Calculated properties

Compound; Space group; Theory; Result
NiZrSnO6; P42nm; r²SCAN+U+rVV10; conventional cell volume (18 atoms) 199.8 Å³
KNa2CuBr4; Cmcm; r²SCAN+rVV10; unit cell volume (Z = 4) 856.0 Å³
Cr2AlB2; Cmmm; PET-OMat-S (machine-learned potential); "cell volume 94.25 Å³; number of atoms in the cell 10; volume per atom 9.425 Å³"
alpha-HgI2; P42/nmc; PET-OMat-S+D3(BJ) (machine-learned potential); "unit cell volume (6 atoms) 240.5 Å³; volume per atom 40.08 Å³"
Ba3Ta2O8; R-3m; GGA-PBE; "conventional cell volume (hexagonal axes) 700.8 Å³; number of formula units Z 3"
CuAg2Sn; I4/mmm; HSE; cell volume (8 atoms) 140.9 Å³
NbRuAgAl; F-43m; PET-OMAD-S (machine-learned potential); "conventional cell volume 247.5 Å³; number of formula units Z 4"
barium trisulfide; P-42_1m; GGA-PBEsol; "unit-cell volume (Z = 2) 189.1 Å³; volume per atom 23.64 Å³"